Calculated properties

When Sb2AsS2 (C2/m, monoclinic) is calculated with r2SCAN+rVV10, the calculated minimum direct band gap with spin-orbit coupling is 0.50 eV. We ran r2SCAN+rVV10 on Tl2C2O4 (P2_1/c, monoclinic) and found that its calculated minimum direct band gap with spin-orbit coupling is 3.07 eV. We ran r2SCAN+rVV10 on K2AuAs (Cmcm, orthorhombic) and found that its calculated minimum direct band gap with spin-orbit coupling is 1.11 eV. We ran r2SCAN+rVV10 on SbPO4 (P2_1/m, monoclinic) and found that its calculated minimum direct band gap with spin-orbit coupling is 4.94 eV. When Ba8P5I (I-4, tetragonal) is calculated with r2SCAN+rVV10, the calculated minimum direct band gap with spin-orbit coupling is 1.38 eV. We ran r2SCAN+rVV10 on Cs3Au2Br11 (P2_1/c, monoclinic) and found that its calculated minimum direct band gap with spin-orbit coupling is 1.41 eV. When ZrHTeBr (R3m, rhombohedral) is calculated with r2SCAN+rVV10, the calculated minimum direct band gap with spin-orbit coupling is 1.88 eV.